First-principles data

Crystal & Space group & System & Functional & Remark & Result \\
\hline
BaN₄ & P-1, triclinic & - & DFT-r2SCAN & - & electric field gradient Vzz at Ba -12.1 ×10²¹ V/m²; EFG asymmetry (Ba) 0.55; size of the Ba NMR quadrupolar coupling CQ 69.3 MHz; highest nuclear quadrupole resonance frequency of barium 36.4 MHz \\
Cs₂US₄ & I4/mmm, tetragonal & - & DFT-HSE06 & - & C13 8.14 GPa; C33 30.05 GPa; C44 4.16 GPa; νH 0.289 \\
Ti10VBi5 & I422 & - & DFT-r2SCAN & - & largest sphere-integrated spin magnetic moment 1.51 μB \\
Sc3MnRh4 & P4/mmm & - & DFT-r2SCAN & - & unscreened plasma frequency 4.24 eV; root-mean-square Fermi velocity 6.89 ×10⁵ m/s; ρλ 20.1 ×10⁻¹⁶ Ω m²; minimum plasma frequency 4.19 eV; largest intraband plasma frequency 4.26 eV; resistivity–mean free path product along the best axis 19.6 ×10⁻¹⁶ Ω m² \\
Ti5Ge & Cmmm & (110) surface, ending in half a plane of Ge over Ti & DFT-r2SCAN & - & displacement of surface germanium atoms away from the middle of the slab -0.21 angstrom \\
Li₈PbO₆ (octalithium plumbate) & R-3, rhombohedral & Cr on the Li site (CrLi), site 18f at 0.02 0.37 0.88 & r²SCAN with HSE06 band edges & further charges may be stable & N_unpaired (q = +4) 1; N_unpaired (q = +3) 2; N_unpaired (q = +1) 2; N_unpaired (q = 0) 3; N_unpaired (q = -1) 2; N_unpaired (q = -3) 2 \\
C₁₄H₁₃ClN₂PdS & P-1, triclinic & - & r²SCAN+rVV10 shifted to the HSE06 gap & - & computed offset of the absorption onset above the band gap 0.05 eV; direct absorption onset at α = 10 μm⁻¹ 2.53 eV; optical absorption coefficient for vertical transitions at a wavelength of 589 nm 0.00 per μm; ideal PCE at 0.5 μm absorber thickness (direct transitions only) 15.0 % \\
ZrBeCd & Cmcm & - & DFT-r2SCAN & - & interband imaginary permittivity ε″ at 3 eV 12; interband imaginary permittivity ε″ at 5 eV 6.8 \\
Mn2Pd5Au5 & C2/m & - & DFT-r2SCAN & - & electronic density of states N(EF) with SO coupling 0.30 per eV per atom \\
theta-alumina & - & vacancy-H pair (Vac_Al–Hᵢ) & DFT-r2SCAN & - & association energy (Vac_Al[-1] + Hᵢ[+1] ⇌ (Vac_Al–Hᵢ)[0], > 0 is attractive) 1.94 eV; association energy (Vac_Al[-2] + Hᵢ[+1] ⇌ (Vac_Al–Hᵢ)[-1], > 0 is attractive) 2.75 eV \\
NaLi₃B₂F₁₀ & C2/m, monoclinic & +1% biaxial strain in the (001) plane & PET-OMat-S (machine-learned potential) & - & lowest optical phonon frequency at Γ (imaginary shown as negative) -93.59 cm^-1 \\
double perovskite Cs₂NaBiF₆ & - & - & DFT-r2SCAN & - & maximum phonon frequency 452 cm^-1; phonon band center 157 cm^-1; Debye temperature from the mean phonon frequency 302 K; largest gap in the vibrational density of states (VDOS) 46 cm^-1; vibrational energy at 0 K 29.3 meV per atom; gravimetric heat capacity at constant volume (298 K) 0.382 J/(g K) \\
CuCo₃Au₃In₃ & P3m1, trigonal & - & DFT-r2SCAN & - & net spin moment 0.43 μB per atom \\
CdSiAsP & Cc & Cd vacancy & DFT-HSE06 & further charges may be stable & E(+3/+2) - E_VBM 0.05 eV; E_CBM - E(+3/+2) 1.77 eV; E(+2/-1) - E_VBM 0.11 eV; E_CBM - E(+2/-1) 1.71 eV; E(-1/-2) - E_VBM 0.40 eV; E_CBM - E(-1/-2) 1.42 eV \\
Zn₃Si₂GeC₃S₃ & P31m, trigonal & - & PET-OMat-S (machine-learned potential) & - & bulk modulus 117 GPa \\
Ti4PbSn & P-6m2 & on the lattice of Ti4GaSn & DFT-r2SCAN & - & computed energy gap 0.00 eV \\
Pd3Cu & I4/mmm & - & DFT-r2SCAN & - & number of electrons in occupied 4d states per Pd atom 9.3; barycentre of the filled part of the Pd 4d band referenced to the Fermi energy -2.62 eV; number of electrons in occupied 3d states per Cu atom 9.8; barycentre of the filled part of the Cu 3d band referenced to the Fermi energy -1.96 eV \\
P-3m1 Pr2O3(0001) on Fd-3m Ge(100), fit 3 & - & - & r²SCAN+rVV10 with HSE06 band edges & 4f levels left out & valence band discontinuity ΔEv (positive if higher in the film) -2.94 eV; conduction band discontinuity ΔEc (positive if higher in the film) 1.59 eV \\
KCO₂N₃ & P2₁/c, monoclinic & - & DFT-r2SCAN & - & distance to the convex hull 666 meV per atom; E_coh per atom 4.39 eV per atom; crystal density 2.01 g/cm3 \\
TaPtS4 & P2/m & at 1 GPa & r²SCAN+D3(BJ) & - & average volume per atom 19.4 Å³/atom \\
BaCuO₂Br & Cmcm, orthorhombic & - & r²SCAN shifted to the HSE06 gap & - & refractive index extrapolated to infinite wavelength 1.94; high-frequency relative permittivity 3.78; n(589 nm) 2.03; double refraction at long wavelengths 0.380; Δn at 589 nm 0.483; V-number 12 \\
KBaBiUO₇ & Imma, orthorhombic & - & DFT-HSE06 & - & computed lowest direct bandgap 2.77 eV; crystal density 6.71 g/cm3 \\
MgMnNi₄Ge₂ & Fd-3m, cubic & - & DFT-r2SCAN & - & average volume per atom 12.2 Å³/atom \\
LiNbCoAl & F-43m, cubic & - & DFT-r2SCAN & - & single-crystal elastic constant C11 268 GPa; single-crystal elastic constant C12 98.6 GPa; single-crystal elastic constant C44 115 GPa \\
In₃AlAs₃Sb & Pmm2, orthorhombic & - & optB88-vdW & doubtful: it includes the strain energy of another functional's geometry & ΔEf -0.23 eV per atom \\
K₂LiP & Cmcm, orthorhombic & - & r²SCAN+rVV10 & - & average volume per atom 28.0 Å³/atom \\
KLiS & P4/nmm, tetragonal & - & DFT-HSE06 & - & computed lowest direct bandgap 4.20 eV; computed band gap in the presence of spin-orbit coupling 4.13 eV \\
Pd₂Te₃ & R-3m, rhombohedral & - & r²SCAN+rVV10 & - & electric field gradient Vzz at Pd 0.84 ×10²¹ V/m²; EFG asymmetry (Pd) 0.00; size of the Pd NMR quadrupolar coupling CQ 13.4 MHz; highest nuclear quadrupole resonance frequency of palladium 4.02 MHz \\
MgCd6Te7 & Cm & Sb substituting for Cd (site 3 of 3), 1 in 12 & vdW-DF2 & - & net spin magnetization integrated over the cell 1 μB; largest single-site spin moment (m_max) 0.254 μB \\
HfO2 & P42/nmc & +3.6% shear strain between [001] and [110] & DFT-PBEsol & - & lowest optical phonon frequency at Γ (imaginary shown as negative) 103.9 cm^-1 \\
Ra₂PrBiO₆ & R-3, rhombohedral & - & DFT-r2SCAN & 4f levels left out & distance to the convex hull 0.0 meV per atom; crystal density 8.54 g/cm3; ΔHf (incl. SOC) -2.465 eV per atom \\
MoPt & Pmma & +1.2% shear strain between [010] and [001] & HISS & - & lowest optical phonon frequency at Γ (imaginary shown as negative) 104.5 cm^-1 \\